With r2SCAN, we obtain for B2CrW3 in Fmm2, #42 a maximum local magnetic moment of 1.64 μB, a magnetic polarization J of 0.27 T, an absolute spin polarisation at the Fermi level of 43 % and a ferromagnetic stabilization energy relative to the lowest competing magnetic order of 15 meV per magnetic atom.
With r2SCAN, we obtain for Ge2Si2TaTi in F222, #22 a unit-cell parameter a of 4.900 Å, a lattice parameter b of 8.505 Å, a c-axis lattice parameter of 8.680 Å, a ρ of 7.899 g/cm^3, a nearest-neighbor distance averaged over all atoms of 2.573 Å and an average distance d_avg from Ti to the 14 nearest atoms of 2.894 Å.
With SevenNet-0 (machine-learned potential), we obtain for As2MnO6 in P-31m, #162 (-0.8% uniaxial deformation along [11-20]) a strain energy of 0.464 meV atom⁻¹ and a uniaxial stress (+ tensile, − compressive) of -1.720 GPa.
Calculations on Al2Ti3W3 in R32, #155 with PBEsol yield a wavenumber of the lowest-lying optical phonon at the Brillouin zone centre (negative if imaginary) of 70.53 cm-1.